Calculated properties

According to r2SCAN, Ba$_{2}$Ag$_{4}$Cd$_{5}$ (Fmmm) has a volume of the unit cell of 1142 Å³, a number of formula units Z of 4 and a volume per atom of 25.96 Å³. At the r2SCAN+rVV10 level, TiSe2 (Fd-3m) shows a conventional cell volume (48 atoms) of 1059 Å³.